Simulation summary

Calculations on rhombohedral cesium germanium triiodide with HSE06 yield a magnetization M of 0.00 μ_B/atom.
Calculations on KCoS<sub>2</sub> in P4/nmm with PBE yield a magnetization M of 0.00 μ_B/atom.
With r2SCAN, we obtain for NaMnInS3 in P63mc a magnetization M of 0.00 μ_B/atom.
Calculations on Nb<sub>2</sub>Mo<sub>2</sub>O<sub>11</sub> in Imm2 with r2SCAN+rVV10 yield a magnetization M of 0.00 μ_B/atom.
Calculations on ZnIn<sub>3</sub>AsSe<sub>4</sub> in P1 with r2SCAN yield a magnetization M of 0.00 μ_B/atom.
With HSEsol, we obtain for BeGaBS<sub>4</sub> in P222 a magnetization M of 0.00 μ_B/atom.
With HSE06, we obtain for Ca2Te3O8 in C2/c a magnetization M of 0.00 μ_B/atom.
Calculations on La3Mn2NbO9 in P321 with r2SCAN+U yield a magnetization M of 0.00 μ_B/atom.
Calculations on KLu(CO<sub>3</sub>)<sub>2</sub> in R-3m with r2SCAN yield a magnetization M of 0.00 μ_B/atom.
With r2SCAN+rVV10, we obtain for Th3Pd3As4 in I-43d a magnetization M of 0.00 μ_B/atom.
With r2SCAN, we obtain for AsOF in P3<sub>1</sub> a magnetization M of 0.00 μ_B/atom.
With r2SCAN, we obtain for La<sub>2</sub>Ir<sub>3</sub>Al<sub>9</sub> in Cmcm a magnetization M of 0.00 μ_B/atom.
Calculations on Ti3Fe2Co2Sn in R-3m with PBEsol yield a magnetization M of 0.24 μ_B/atom.
With r2SCAN+rVV10, we obtain for GdTe<sub>2</sub>O<sub>5</sub>Cl in P4/nmm a magnetization M of 0.00 μ_B/atom.
With r2SCAN+rVV10, we obtain for HgSi<sub>2</sub>O<sub>4</sub>Cl<sub>2</sub> in R-3m a magnetization M of 0.00 μ_B/atom.
Calculations on KAcPo<sub>2</sub> in P3m1 with r2SCAN+rVV10 yield a magnetization M of 0.00 μ_B/atom.
With r2SCAN, we obtain for CsRbAu in C2/m a magnetization M of 0.00 μ_B/atom.
Calculations on InAsO<sub>4</sub>·H<sub>2</sub>O in P-1 with r2SCAN yield a magnetization M of 0.00 μ_B/atom.
With r2SCAN+D4, we obtain for LiNb2Se4 in Pmma a magnetization M of 0.00 μ_B/atom.
Calculations on Cd<sub>2</sub>Cl<sub>5</sub>(CN) in Cm with r2SCAN+rVV10 yield a magnetization M of 0.00 μ_B/atom.
With r2SCAN, we obtain for ferrous sulfide (FeS) in Pnnm a magnetization M of 0.00 μ_B/atom.
Calculations on TiVCrB<sub>2</sub> in P4<sub>2</sub>/mnm with r2SCAN yield a magnetization M of 0.00 μ_B/atom.
Calculations on La<sub>3</sub>Ir<sub>2</sub>C<sub>2</sub>I<sub>2</sub> in Immm with r2SCAN+rVV10 yield a magnetization M of 0.00 μ_B/atom.
Calculations on Fe5CoSn2 in Amm2 with PBE yield a magnetization M of 1.63 μ_B/atom.